Simulation summary

r²SCAN gives Cd4MgTeSe4 (space group I-4m2, No. 119) a total magnetic moment per atom of 0.00 μB per atom. r²SCAN gives Cu4TiS4 (space group P-43m) a total magnetic moment per atom of 0.00 μB per atom.